Simulation summary

## monoclinic strontium copper chromium selenide SrCuCrSe3 in P2_1/m
r2SCAN results
effective mass of electrons along the crystallographic b axis: 0.97 m_0
electron effective mass me* at 3° from c: 4.6 m_0
me* at 3° from the (100) plane normal: 33 m_0

## triclinic C18H13ClN2O2 in P-1
r2SCAN+rVV10 results
me* at 12° from [1−1−1]: 1.6 m_0
me* at 10° from [11−1]: 3.1 m_0
me* at 16° from [101]: 5.7 m_0

## Cs2MgH4 in Pnma
r2SCAN results
electron effective mass along [100]: 0.59 m_0
effective mass of electrons along the crystallographic b axis: 0.61 m_0
c-axis electron effective mass: 1.6 m_0

## trigonal sodium neptunium titanium oxide NaNpTiO6 in P-31c
r2SCAN results
conduction-band effective mass parallel to the ab plane: 36 m_0

## monoclinic K2GeSe2S in C2/m
r2SCAN+rVV10 results
effective mass of electrons along the crystallographic b axis: 0.72 m_0
effective electron mass at 13° to the ab-plane normal: 0.87 m_0
electron m* at 13° relative to the a axis: 2.1 m_0

## triclinic yttrium iron tungsten oxide YFeW2O8 in P-1
r2SCAN+U results
electron effective mass along [1−10]: 3.5 m_0
me* at 7° from [110]: 4.2 m_0
me* (⊥ ab): 39 m_0

## trigonal cesium silver sulfide Cs4Ag6S5 in P31m
r2SCAN+rVV10 results
conduction-band effective mass parallel to the ab plane: 1.1 m_0
c-axis electron effective mass: 0.76 m_0

## orthorhombic ruthenium diselenide in Pnnm
r2SCAN results
electron effective mass along [100]: 0.45 m_0
c-axis electron effective mass: 0.46 m_0
effective mass of electrons along the crystallographic b axis: 1.6 m_0